Computed values

RbH2PO4 in I-42d
functional: DFT (r2SCAN)
energy above hull: 10 meV/atom
cohesive energy: 4.47 eV/atom
density: 2.91 g/cm³
expt.: density = 2.8 g/cm³ (tetragonal, single crystal, 298 K)

RuY6Cl10 in P-1
functional: r2SCAN+rVV10
energy above hull: 23 meV/atom
cohesive energy: 4.89 eV/atom
density: 3.56 g/cm³

Co3Cs6Br14 in P1
functional: r2SCAN+U+rVV10
energy above hull: 104 meV/atom
density: 3.99 g/cm³

CrAgO3F in C2/m
functional: DFT (r2SCAN)
energy above hull: 18 meV/atom
cohesive energy: 4.18 eV/atom
density: 4.27 g/cm³

PuCu2I8 in C2/m
functional: r2SCAN+U+rVV10
energy above hull: 44 meV/atom
density: 5.33 g/cm³
formation energy with spin-orbit coupling: -0.607 eV/atom

NbCoTlS3 in P21/m
functional: DFT (r2SCAN)
energy above hull: 34 meV/atom
cohesive energy: 4.53 eV/atom
density: 6.03 g/cm³
formation energy with spin-orbit coupling: -0.823 eV/atom

ordered BaTe0.2Se0.8 in Immm
functional: r2SCAN+rVV10
energy above hull: 14 meV/atom
cohesive energy: 4.77 eV/atom
density: 5.01 g/cm³
formation energy with spin-orbit coupling: -2.323 eV/atom

1T-ZrSe2 in P-3m1
functional: r2SCAN+rVV10
energy above hull: 0.0 meV/atom
cohesive energy: 5.36 eV/atom
density: 5.38 g/cm³
expt.: cohesive energy = 5.09 eV per atom (heats of formation), density = 5.47 g/cm³